r2SCAN run on CaSc5S6 [C2/m] finished: energy above the convex hull = 41 meV atom⁻¹, atomisation energy per atom = 5.47 eV atom⁻¹, electronic DOS g(EF) = 0.45 per eV per atom, γ_band = 12.7 mJ/(mol K²), ρ_calc = 3.45 g/cm^3
PBEsol+DMFT run on hexagonal Fe3Ir [P63/mmc], -1.5% (0001) biaxial strain finished: Sommerfeld coefficient = 15.392 mJ/(mol K²)
r2SCAN run on orthorhombic AuCa2Ge2Si [Fmmm] finished: energy above the convex hull = 5 meV atom⁻¹, atomisation energy per atom = 4.01 eV atom⁻¹, electronic DOS g(EF) = 0.14 per eV per atom, γ_band = 1.98 mJ/(mol K²), ρ_calc = 5.64 g/cm^3, formation energy E_f calculated with spin–orbit coupling (SOC) = -0.686 eV atom⁻¹
r²SCAN, quasi-harmonic to first order, at constant pressure, with the electrons' part, if any run on rhombohedral Ca3MoO6 [R-3] finished: constant-pressure heat capacity Cp at 300 K computed with the r2SCAN functional = 198 J/(mol K)